{"formula": "monoclinic La₃Cu₂Al₄", "sg": "No. 12", "xc": "r2SCAN meta-GGA", "ρλ product along the least favorable axis [×10⁻¹⁶ Ω m²]": 28.1}
{"formula": "monoclinic LaRhIn", "sg": "No. 11", "xc": "r2SCAN meta-GGA", "ρλ product along the least favorable axis [×10⁻¹⁶ Ω m²]": 50.0}
{"formula": "orthorhombic Y₃MgC₃", "sg": "No. 51", "xc": "r2SCAN+rVV10", "ρλ product along the least favorable axis [×10⁻¹⁶ Ω m²]": 55.9}
{"formula": "tetragonal Ir (iridium)", "sg": "No. 136", "xc": "r2SCAN meta-GGA", "ρλ product along the least favorable axis [×10⁻¹⁶ Ω m²]": 6.83}